Calculated properties

SrNi5P3 (space group Cmcm, orthorhombic) by r²SCAN -> resistivity–mean free path product along the worst axis 29.9 ×10⁻¹⁶ Ω m²
film of largely disordered Pb3Pt on a-ZrO2, with 7 O/nm² at the interface by r2SCAN with HSE06 band edges (remark: a learned potential made the glass; doubtful) -> E_F − E_v at the interface 3.081 eV
Ba2AgZrTe5 (space group Cmc21) by r2SCAN+rVV10 -> DOS at E_F 0.42 per eV per atom
amorphous Si0.37Sr0.35Al0.19Ti0.09O1.55 by a learned potential -> volumetric mass density 3.347 g/cc, total atomic number density 68.316 atoms/nm³, average coordination number of the cations 5.187
Y7Au2Te2 (space group Imm2, orthorhombic) by r²SCAN -> slope of ln(magnetic moment) vs. ln(volume) 1.10, bulk modulus under hydrostatic loading 64.6 GPa
RbAuSeO2 (space group C2/c) by r²SCAN -> conduction-band effective mass 0.63 m0
CaV2O4 (space group C222_1, orthorhombic) by r2SCAN+U and HSE06 -> frequency of the strongest IR mode 389 cm⁻¹, maximum IR mode intensity 1529 km/mol, IR intensity summed over all modes 6432 km/mol, highest LO frequency of the IR-active modes 724 cm⁻¹
NaCa2PuF8 (space group I4/mmm, tetragonal) by r2SCAN+U -> formation energy relative to the convex hull 6 meV atom⁻¹, ρ_calc 4.97 g/cc